Crystal, Symmetry, Theory, Remark, Result
Ba-Pd-Ag compound Ba2Pd3Ag14, R-3m, r2SCAN, -, ΔHf -0.18 eV per atom
"CdS/Hg0.1875Zn0.625Cd0.1875S interface, coherently strained to (001)-oriented GaAs", -, HSE06 + SOC, -, ΔEc (Hg0.1875Zn0.625Cd0.1875S relative to CdS) 0.261 eV; ΔEv (CdS relative to Hg0.1875Zn0.625Cd0.1875S) -0.091 eV; calculated band gap of CdS 2.043 eV; calculated band gap of Hg0.1875Zn0.625Cd0.1875S 2.213 eV
cesium rubidium telluride (Cs3Rb5Te4), Pm, WC, doubtful: it includes the strain energy of another functional's geometry, ΔHf -0.99 eV per atom
manganese cobalt boride (MnCo3B2), Fmm2, MACE-MPA-0 (machine-learned potential), -, cell volume per atom 8.7 A^3/atom